First-principles data

Formula; Symmetry; System; Theory; Remark; Lattice contribution to the thermal conductivity [W/(m K)]; Lattice thermal conductivity κ_l in the absence of isotopic disorder [W/(m K)]; κ_L at 100 nm grain size [W/(m K)]; Lattice thermal diffusivity (D_lat) [mm²/s]; Volumetric heat capacity at constant volume [MJ/(m³ K)]; Heat-capacity-weighted anharmonic linewidth (% of frequency)
monoclinic Al1 Cu2 S1 Se2; Cc, No. 9; T/K = 300; r²SCAN; "metallic, and in good metals electrons carry most of the heat; the lattice part leaves out scattering by electrons, so may be too high"; 8.0; 8.1; 3.3; 4.3; 1.89; 1.6